DFT results

compound, symmetry, functional, result
AuV3O9, #15, DFT-r2SCAN, energy above hull (E_hull) 46 meV per atom; cohesive energy of the solid 5.29 eV atom⁻¹; density ρ 3.83 g/cc; formation energy per atom including spin-orbit coupling -1.991 eV atom⁻¹
KLiScCl5, #15, r2SCAN+rVV10, energy above hull (E_hull) 28 meV per atom; cohesive energy of the solid 4.03 eV atom⁻¹; density ρ 2.16 g/cc